Calculated properties

[PBEsol] rock-salt SnSe: volume of the unit cell (Z = 4) = 210.8 Å³, volume per atom = 26.35 Å³
[PET-MAD-S 1.6 (machine-learned potential)] CaHfF6 [C2/m]: unit-cell volume = 307.0 Å³, number of formula units Z = 2
[BEEF-vdW] SnNiAg2 [P4/nmm]: cell volume = 141.4 Å³, number of formula units Z = 2
[PBEsol] Al4CuTi [Amm2]: cell volume V = 177.0 Å³, number of formula units Z = 2
[mBEEF] KFr3BrCl3 [Amm2]: cell volume (16 atoms) = 706.7 Å³
[r²SCAN+D4] P3O5F3 [Cm]: unit cell volume (22 atoms) = 338.8 Å³, volume per atom = 15.40 Å³
[r2SCAN] Al2GaScO6 [R3]: conventional cell volume (hexagonal axes) = 283.2 Å³, number of formula units Z = 3
[PBE+D3(BJ)] AuHO [Aem2]: conventional cell volume = 151.8 Å³, number of atoms in the cell = 12
[PET-OMAD-S (machine-learned potential)] B2 ScRh [Pm-3m]: unit cell volume = 32.25 Å³, number of formula units Z = 1
[r²SCAN+rVV10] Fe2HoB2 [I4/mmm]: unit cell volume = 114.5 Å³, number of formula units Z = 2
[r2SCAN] SnSi2Ge3 [P3m1]: volume of the conventional unit cell = 283.5 Å³, number of formula units Z = 2
[r2SCAN] Ti2PdFeZn2In2 [P-4m2] (remark: doubtful): unit cell volume = 127.8 Å³, number of formula units Z = 1
[r²SCAN+rVV10] AuNaSe [Cmme]: volume of the unit cell = 306.2 Å³, number of atoms in the cell = 12
[r²SCAN+rVV10] ZnNiSc2 [Amm2]: volume of the conventional unit cell (8 atoms) = 139.8 Å³, volume per atom = 17.47 Å³
[r2SCAN] CoCN2 [P63/mmc]: unit-cell volume = 81.28 Å³, number of formula units Z = 2
[PET-OMAD-S (machine-learned potential)] SnPb3Zn2S6 [P3m1]: unit cell volume = 259.7 Å³, number of atoms in the cell = 12
[r²SCAN+rVV10] Nd2PrCs3Te6 [C2/m]: unit-cell volume (24 atoms) = 991.4 Å³, volume per atom = 41.31 Å³
[PBEsol] AlFe3B [Pm-3m]: unit cell volume (5 atoms) = 53.84 Å³, volume per atom = 10.77 Å³
[PBE] W2TiHfN4O4 [Cm]: unit cell volume = 320.6 Å³, number of formula units Z = 2
[MACE-MPA-0 (machine-learned potential)] Ni3IrZr3Si5 [R3m]: conventional cell volume (hexagonal axes) = 591.4 Å³, number of atoms in the cell = 36
[PBE] AlCuRu [F-43m]: unit cell volume = 184.4 Å³, number of formula units Z = 4
[r2SCAN] BeMg2Se3 [Imm2]: unit-cell volume = 275.8 Å³, number of formula units Z = 2, volume per atom = 22.98 Å³
[r2SCAN] Ti2Zr3Si3 [P63/mcm]: cell volume V = 280.2 Å³, number of formula units Z = 2
[r2SCAN] RuB [P-6m2]: cell volume = 20.12 Å³, number of formula units Z = 1, volume per atom = 10.06 Å³
[r2SCAN] YSc2Ge [P4/mmm]: unit cell volume (Z = 4) = 378.2 Å³
[PET-OMAD-S (machine-learned potential)] InZnZr [P63/mmc]: cell volume = 113.2 Å³, number of formula units Z = 2
[SevenNet-0 (machine-learned potential)] Ga2PbTe4 [I-4m2]: unit-cell volume (Z = 2) = 453.9 Å³
[r2SCAN] cubic perovskite FeBaO3: cell volume V (Z = 1) = 61.15 Å³
[r²SCAN+rVV10] WZn8Cd16Mg7Se32 [P1]: volume of the unit cell = 1674 Å³, number of atoms in the cell = 64
[r²SCAN+rVV10] Bi2SeS2 [Pnma]: conventional cell volume = 532.4 Å³, number of atoms in the cell = 20, volume per atom = 26.62 Å³
[PBEsol] PtMnP [F-43m]: unit-cell volume = 192.9 Å³, number of atoms in the cell = 12
[r²SCAN+D3(BJ)] Te [P3221]: unit cell volume = 337.0 Å³, number of atoms in the cell = 9, volume per atom = 37.44 Å³